Simulation summary

According to r2SCAN with HSE06 band edges, Pm on Zn's site in ZnBeSi2N4 (space group I-4) (remark: further charges may be stable; 4f levels left out) has a (1+/0) thermodynamic transition level above the valence band edge of 4.71 eV and a donor ionization energy (1+/0) of 0.07 eV. At the DFT-HSE06 level, N incorporated on the O sublattice in Ca$_{2}$Ge$_{7}$O$_{16}$ (space group P$\bar{4}$b2) (site 8i at 0.07 0.86 0.34) shows an acceptor ionization energy (0/1−) of 2.61 eV and a (0/1−) thermodynamic transition level below the conduction band edge of 2.50 eV. At the DFT-HSE06 level, Sb incorporated on the In site in a-O-In-Ga-Zn (14.3 at.% In, 14.3 at.% Ga and 14.3 at.% Zn, balance O) (mean over sites) (remark: this method failed its lab check; a learned potential made the glass; often metastable) shows a (2+/1+) thermodynamic transition level above the valence band edge of 2.66 eV and a (2+/1+) thermodynamic transition level below the conduction band edge of 0.03 eV. According to DFT-HSE06, Al incorporated on the Si sublattice in Se$_{3}$SiSn (space group P2$_{1}$/c) (remark: further charges may be stable) has an acceptor ionization energy (0/1−) of 0.16 eV and a (0/1−) thermodynamic transition level below the conduction band edge of 2.05 eV. According to PBE0, the Sc-C pair ($\mathrm{Sc_{Al}}$–$\mathrm{C_{N}}$) in AlN (remark: C_N–Sc_Al(+4) may not be converged) has a (4+/3+) thermodynamic transition level above the valence band edge of 0.65 eV. According to r2SCAN with HSE06 band edges, P incorporated on the Se sublattice in B$_{4}$Ba$_{2}$Se$_{13}$ (space group P2$_{1}$/c) (site 4e at 0.04 0.15 0.84) (remark: further charges may be stable) has an acceptor ionization energy (0/1−) of 0.82 eV and a (0/1−) thermodynamic transition level below the conduction band edge of 1.43 eV. According to r2SCAN with HSE06 band edges, P on Si's site in Ba2ZnSi2O7 (space group C2/c) has a (1+/1−) thermodynamic transition level above the valence band edge of 5.08 eV and a (1+/1−) thermodynamic transition level below the conduction band edge of 0.83 eV. According to DD-RSH-CAM, interstitial Al in rhombohedral BiAlO3 (space group R3c) has a (3+/1+) thermodynamic transition level above the valence band edge of 4.00 eV, a (3+/1+) thermodynamic transition level below the conduction band edge of 0.69 eV, a (1+/0) thermodynamic transition level above the valence band edge of 4.05 eV and a donor ionization energy (1+/0) of 0.64 eV. At the DFT-HSE06 level, H at an interstitial site in Ba$_{2}$GaInO$_{5}$ (space group Imma) shows a (1+/1−) thermodynamic transition level above the valence band edge of 2.45 eV and a (1+/1−) thermodynamic transition level below the conduction band edge of 0.46 eV. At the DFT-HSE06 level, the O self-interstitial in Cd$_{3}$O$_{4}$Zn (space group Pmn2$_{1}$) shows a (1+/0) thermodynamic transition level above the valence band edge of 0.77 eV and a donor ionization energy (1+/0) of 0.53 eV. At the DFT-HSE06 level, the vacancy-Mg pair ($\mathrm{Va_{Ga}}$–$\mathrm{Mg_{Ga}}$) in GaP (remark: Mg_Ga–v_Ga(0) can rearrange into a lower defect; Mg_Ga–v_Ga(-1) can rearrange into a lower defect; Mg_Ga–v_Ga can rearrange into a lower defect) shows an acceptor ionization energy (0/1−) of 0.43 eV and a (0/1−) thermodynamic transition level below the conduction band edge of 1.80 eV. According to DFT-r2SCAN, the vacancy-F pair ($\mathrm{Va_{O}}$–$\mathrm{F_{O}}$) in MgO (remark: at or just beyond a band edge in HSE06) has a (1+/0) thermodynamic transition level above the valence band edge of 5.80 eV. According to DFT-HSE06, In on Sr's site in brownmillerite Sr2In2O5 (space group Ima2) has a (1+/0) thermodynamic transition level above the valence band edge of 2.28 eV and a donor ionization energy (1+/0) of 0.03 eV. At the DFT-HSE06 level, Al incorporated on the Zn sublattice in S$_{3}$SeZn$_{4}$ (space group P$\bar{4}$3m) shows a (1+/0) thermodynamic transition level above the valence band edge of 3.03 eV and a donor ionization energy (1+/0) of 0.03 eV. At the DFT-HSE06 level, Al incorporated on the Mg sublattice in orthorhombic GeMgN$_{2}$ (remark: further charges may be stable) shows a (1+/0) thermodynamic transition level above the valence band edge of 4.09 eV and a donor ionization energy (1+/0) of 0.05 eV. According to DD-RSH-CAM, Te on Hg's site in Hg2BeTe3 (space group Cmc21) (remark: further charges may be stable) has a (2+/1+) thermodynamic transition level above the valence band edge of 0.14 eV, a (2+/1+) thermodynamic transition level below the conduction band edge of 1.29 eV, a (1+/0) thermodynamic transition level above the valence band edge of 0.22 eV, a donor ionization energy (1+/0) of 1.21 eV, a (0/2−) thermodynamic transition level above the valence band edge of 1.09 eV and a (0/2−) thermodynamic transition level below the conduction band edge of 0.34 eV.